Q: What does DFT-r2SCAN give for CdMg3Te4 (space group No. 25)?
A: The conventional cell volume (8 atoms) is 273.1 Å³.

Q: What does TM give for Ta5Fe (space group No. 123)?
A: The conventional cell volume is 99.92 Å³ and the number of atoms in the cell is 6.

Task: estimate the DFT-PBEsol result for TaNbP2 (space group Pc).
Answer: conventional cell volume 124.0 Å³, number of formula units Z 2 and volume per atom 15.50 Å³

Task: estimate the DFT-HSE06 result for YInSc2Al2N6 (space group Cm).
Answer: conventional cell volume (24 atoms) 265.2 Å³

Q: What does r2SCAN+D3(BJ)-ATM give for SrIn2P2 (space group No. 166)?
A: The conventional cell volume (hexagonal axes) is 391.5 Å³, the number of atoms in the cell is 15 and the volume per atom is 26.10 Å³.

Task: estimate the DFT-r2SCAN result for CaLaSb2 (space group No. 166).
Answer: conventional cell volume (hexagonal axes) 408.4 Å³ and number of atoms in the cell 12

Task: estimate the SevenNet-0 (machine-learned potential) result for Li4Ba2SrCaP4 (space group C2/m).
Answer: conventional cell volume 556.3 Å³, number of formula units Z 2 and volume per atom 23.18 Å³

Task: estimate the N12 result for Ni2AgGe (space group No. 123) (remark: doubtful: it relaxed to a cell whose proportions differ from the given one's by over 8%).
Answer: conventional cell volume 51.38 Å³, number of formula units Z 1 and volume per atom 12.84 Å³

Task: estimate the DFT-PBEsol result for rocksalt titanium carbide (space group No. 225).
Answer: conventional cell volume 79.10 Å³ and number of formula units Z 4

Task: estimate the SevenNet-l3i5 (machine-learned potential) result for Hf2ZrN (space group No. 71).
Answer: conventional cell volume (8 atoms) 140.8 Å³

Task: estimate the DFT-PBEsol result for InAlPAs (space group No. 156).
Answer: conventional cell volume 96.06 Å³ and number of formula units Z 1

Task: estimate the DFT-r2SCAN result for GaAlB2O6 (space group No. 15).
Answer: conventional cell volume 310.0 Å³ and number of formula units Z 4

Task: estimate the r2SCAN+rVV10 result for Hf3S3Se2Te (space group No. 156).
Answer: conventional cell volume (9 atoms) 221.6 Å³ and volume per atom 24.63 Å³

Task: estimate the DFT-r2SCAN result for Sr2ZnSbS5 (space group No. 36).
Answer: conventional cell volume (36 atoms) 849.6 Å³ and volume per atom 23.60 Å³

Task: estimate the DFT-r2SCAN result for FeCrSe2 (space group No. 164).
Answer: conventional cell volume (4 atoms) 71.00 Å³ and volume per atom 17.75 Å³

Task: estimate the DFT-PBEsol result for Mo3Si4Ge2 (space group No. 5).
Answer: conventional cell volume 248.2 Å³ and number of formula units Z 2